crystal & space group & functional & remark & result \\
\hline
NiIrWSi3 & Pmm2, #25 & PBEsol & - & cell volume V 90.01 Å³; number of atoms in the cell 6; volume per atom 15.00 Å³ \\
CaF2 & P4_2/mnm, #136 & PBE+U & - & cell volume (Z = 2) 98.01 Å³; volume per atom 16.34 Å³ \\
Au4SrBa & Immm, #71 & HSE12s & - & cell volume (12 atoms) 331.0 Å³ \\
Co2AlSi & Fm-3m & r2SCAN & - & volume of the conventional unit cell (16 atoms) 172.8 Å³; volume per atom 10.80 Å³ \\
CuBiF8 & P2_1/c, #14 & HSE06+D3 & - & conventional cell volume 550.0 Å³; number of formula units Z 4 \\
Mo3Si & Fm-3m, #225 & PBE & - & unit cell volume (16 atoms) 238.6 Å³; volume per atom 14.91 Å³ \\
Sn3Ti2O10 & P-42_1m, #113 & rigid-ion Morse (force field) & - & unit cell volume 341.2 Å³; number of formula units Z 2 \\
ZnPb2Se3 & I4/mmm, #139 & MACE-MPA-0 (machine-learned potential) & - & conventional cell volume (Z = 2) 342.5 Å³ \\
AuZn2Ga & P4/mmm & r2SCAN & - & cell volume 63.94 Å³; number of atoms in the cell 4 \\
Pd4CrW & P4/mmm, #123 & PBEsol & not the ground state; doubtful & cell volume V (6 atoms) 84.62 Å³; volume per atom 14.10 Å³ \\
GeSiO4 & Cc, #9 & MACE-MPA-0+D3(BJ) (machine-learned potential) & - & unit cell volume (48 atoms) 883.8 Å³; volume per atom 18.41 Å³ \\
PdCoY4 & C2/c, #15 & r2SCAN+rVV10 & - & unit cell volume 593.8 Å³; number of formula units Z 4 \\
Cu2AgSbTe4 & I-4, #82 & HSE06 & - & unit cell volume 477.4 Å³; number of formula units Z 2 \\
β-Li2TiO3 & C2/c & r2SCAN+rVV10 & - & volume of the unit cell (Z = 8) 417.1 Å³ \\
LiOH·H2O & Cmc2_1, #36 & optB86b-vdW & - & unit cell volume 183.8 Å³; number of formula units Z 4 \\
CsSbN2 & Fd-3m, #227 & r2SCAN & doubtful: two programs disagree under PBEsol & volume of the unit cell 704.4 Å³; number of formula units Z 8 \\